Calculated properties

formula  symmetry  functional  result
Cs3Tl2MgBr9  P-3m1  r2SCAN+rVV10  shortest Mg–Br distance 2.66 Å; shortest Tl–Br distance 2.83 Å; shortest Cs–Br distance 3.90 Å
AgRhIrO6  P-31c  r²SCAN  shortest Ir–O distance 1.93 Å; shortest Rh–O distance 1.96 Å; shortest Ag–O distance 2.29 Å
trigonal RhKTeO6  P312  r²SCAN  shortest Te–O distance 1.94 Å; shortest Rh–O distance 1.96 Å; shortest K–O distance 2.76 Å
tetragonal Sn3AuP2  I4/mmm  r²SCAN  shortest Sn–P distance 2.70 Å; shortest Au–Sn distance 2.80 Å
Nowotny–Juza MgLiAs  -  r²SCAN  shortest Li–As distance 2.67 Å; shortest Mg–As distance 2.67 Å
Ti4CoPd3  P4/mmm  r²SCAN  shortest Ti–Co distance 2.56 Å; shortest Ti–Pd distance 2.75 Å
orthorhombic ordered YGe0.75Si0.25  Pmm2  r²SCAN  shortest Ge–Si distance 2.60 Å; minimum Ge–Ge interatomic distance 2.66 Å; shortest Y–Ge distance 2.96 Å
monoclinic PdMgAgF6  C2/c  r²SCAN  shortest Mg–F distance 1.95 Å; shortest Pd–F distance 1.98 Å; shortest Ag–F distance 2.30 Å